Simulation summary

| Crystal | Symmetry | System | Method | Result |
|---|---|---|---|---|
| HfNi3 | R-3m | electrons | HSE06 + SOC | Seebeck coefficient at 900 K (doping 1e+18 per cm³) 5 μV/K; Seebeck coefficient at 900 K (doping 1e+19 per cm³) 5 μV/K; Seebeck coefficient at 900 K (doping 1e+20 per cm³) 4 μV/K; Seebeck coefficient at 900 K (doping 1e+21 per cm³) 0 μV/K |
| Sn2Ge3S2Se3 | R3m | [0001] axis strained uniaxially by -1.5% | r²SCAN+rVV10 | volume 23.4 Å³/atom |
| potassium hexahydroxyplumbate | R-3 | (10-11) facet, top layer H, then O, from the bulk band edges | r2SCAN | surface electron affinity 3.33 eV |
| Ca2YHfBi4 | P2/m | - | r²SCAN+rVV10 | plasma frequency 2.83 eV; rms Fermi velocity 5.83 ×10⁵ m/s; resistivity times mean free path 38.4 ×10⁻¹⁶ Ω m²; lowest plasma frequency 2.23 eV; highest plasma frequency 3.10 eV; resistivity times mean free path along best axis 30.7 ×10⁻¹⁶ Ω m² |